## C12H24Cl2N4NiO18Sr2 (#2)
HSE results
size of the largest magnetic moment inside any nickel atomic sphere: 1.71 Bohr magnetons

## Lu5Re2O12 (C2/m)
HSE results
size of the largest magnetic moment inside any rhenium atomic sphere: 0.24 Bohr magnetons

## FeAuSb6 (C2/m)
HSE results
size of the largest magnetic moment inside any iron atomic sphere: 1.34 Bohr magnetons

## Ba6La2Fe4O15 (#9)
HSE results
size of the largest magnetic moment inside any iron atomic sphere: 3.89 Bohr magnetons
size of the largest magnetic moment inside any oxygen atomic sphere: 0.21 Bohr magnetons